Within r2SCAN+D3(BJ), Bi2Se2Te (Cm, monoclinic) is found to have a unit cell volume of 309.0 Å³, a number of formula units Z of 2 and a volume per atom of 30.90 Å³.
Within PW91, Cu3Ir (Pm-3m, cubic) is found to have a volume of the conventional unit cell of 50.44 Å³ and a number of formula units Z of 1.
Cs3NiO2(O2)2 (C2, monoclinic) was studied in r2SCAN+U, where its cell volume V equals 1097 Å³, its number of formula units Z equals 4 and its volume per atom equals 27.43 Å³.
BaBi2Se4 (R-3m, rhombohedral) was studied in r2SCAN+rVV10, where its volume of the conventional unit cell (hexagonal axes) equals 647.3 Å³, its number of formula units Z equals 3 and its volume per atom equals 30.82 Å³.
CuInSb (P3m1) was studied in OFR2, where its cell volume equals 66.02 Å³ and its number of atoms in the cell equals 3.
Within Stillinger-Weber (force field), Cd3SSe2 (I-4m2) is found to have a unit cell volume of 320.5 Å³ and a number of formula units Z of 2.
Within r2SCAN+rVV10, CeBr3 (Cmcm, orthorhombic) is found to have a volume of the conventional unit cell (Z = 4) of 481.4 Å³.
CuHg2GaS4 (I-42m) was studied in r2SCAN, where its unit cell volume (16 atoms) equals 353.7 Å³.
Within HSE06, rock-salt ZnO (Fm-3m) is found to have a conventional cell volume (8 atoms) of 78.74 Å³ and a volume per atom of 9.842 Å³.
ZnSe (R3m, rhombohedral) was studied in SevenNet-l3i5+D3(BJ) (machine-learned potential), where its unit cell volume (hexagonal axes, 18 atoms) equals 410.0 Å³.
Within PBEsol, ordered Zr0.5Hf0.5O2 (I-4m2, tetragonal) is found to have a volume of the unit cell of 168.7 Å³ and a number of atoms in the cell of 12.
Within PET-OMAD-S (machine-learned potential), ScPS4 (I-4, tetragonal) (remark: doubtful: it relaxed to a cell whose proportions differ from the given one's by over 8%) is found to have a cell volume V of 265.8 Å³ and a number of formula units Z of 2.
Within MACE-MPA-0+D3(BJ) (machine-learned potential), BiInSe3 (R3m, rhombohedral) is found to have a unit-cell volume (hexagonal axes, Z = 3) of 400.2 Å³.
Within HSEsol, chalcopyrite CuGaTe2 is found to have a unit cell volume (16 atoms) of 426.4 Å³.
Within r2SCAN, Bi7Ta3O18 (P1, triclinic) is found to have a conventional cell volume of 821.0 Å³, a number of atoms in the cell of 56 and a volume per atom of 14.66 Å³.
Within PET-OMat-S (machine-learned potential), Hg6SeTe5 (P3m1, trigonal) is found to have a unit-cell volume (12 atoms) of 431.2 Å³.
CoAl4 (Cmmm, orthorhombic) was studied in r2SCAN, where its unit cell volume equals 149.3 Å³ and its number of atoms in the cell equals 10.
Ba2NiTeO6 (P-3m1, trigonal) was studied in r2SCAN+U, where its unit cell volume equals 150.5 Å³ and its number of atoms in the cell equals 10.
LaCeNi5Cu5 (Amm2, orthorhombic) was studied in PBE, where its unit cell volume equals 354.9 Å³ and its number of atoms in the cell equals 24.
Within r2SCAN, MgGe(BO3)2 (P2/c, monoclinic) is found to have a conventional cell volume (Z = 2) of 173.0 Å³ and a volume per atom of 8.650 Å³.
Ti24CrAl7 (P-6m2, hexagonal) was studied in r2SCAN, where its unit cell volume (Z = 1) equals 530.9 Å³ and its volume per atom equals 16.59 Å³.
Within HSE06, CsNaSe (P4/nmm) is found to have a conventional cell volume (Z = 2) of 203.0 Å³.
cuprite-type Ag2O was studied in PBE, where its cell volume V (Z = 2) equals 111.4 Å³.
Within r2SCAN, Sr3CaPa2N6 (C2/m, monoclinic) is found to have a cell volume V of 403.2 Å³, a number of formula units Z of 2 and a volume per atom of 16.80 Å³.